compound & space group & functional & remark & result \\
\hline
monoclinic Ca$_{3}$Pd$_{4}$Sr$_{2}$ & No. 14 & r²SCAN & - & energy above hull 0.0 meV/atom; cohesive energy 3.55 eV/atom; states at Fermi level 0.37 per eV per atom; unenhanced Sommerfeld coefficient 7.83 mJ/(mol K²); density 5.14 g/cm³ \\
Ti3Ni4Ga & P4/mmm & r²SCAN & - & energy above hull 85 meV/atom; cohesive energy 4.84 eV/atom; states at Fermi level 0.97 per eV per atom; unenhanced Sommerfeld coefficient 18.32 mJ/(mol K²); density 7.17 g/cm³ \\
tetragonal Al$_{2}$CoFe & No. 123 & PBEsol+DMFT & - & electronic heat capacity coefficient γ 16.888 mJ/(mol K²) \\
Hf3CuZn8 & R3m & r²SCAN & - & energy above hull 78 meV/atom; cohesive energy 3.07 eV/atom; states at Fermi level 0.38 per eV per atom; unenhanced Sommerfeld coefficient 10.7 mJ/(mol K²); density 10.03 g/cm³; formation energy with spin-orbit coupling -0.170 eV/atom \\
tetragonal La$_{14}$SrY & No. 123 & r²SCAN & - & energy above hull 19 meV/atom; cohesive energy 3.79 eV/atom; states at Fermi level 1.16 per eV per atom; unenhanced Sommerfeld coefficient 44.0 mJ/(mol K²); density 5.65 g/cm³ \\
tetragonal Al$_{2}$GaSc$_{2}$ & No. 127 & r²SCAN & - & energy above hull 109 meV/atom; cohesive energy 4.10 eV/atom; states at Fermi level 0.49 per eV per atom; unenhanced Sommerfeld coefficient 5.75 mJ/(mol K²); density 3.71 g/cm³ \\
amorphous 43.1SiO$_{2}$·56.9PbO & - & r2SCAN+rVV10 & a learned potential made the glass & vibrational entropy at 300 K 2.98 k_B per atom; zero-point energy 72.4 meV/atom \\
triclinic GaIn$_{5}$Mg$_{4}$ & No. 2 & r²SCAN & - & energy above hull 40 meV/atom; cohesive energy 2.26 eV/atom; states at Fermi level 0.37 per eV per atom; unenhanced Sommerfeld coefficient 8.6 mJ/(mol K²); density 5.46 g/cm³ \\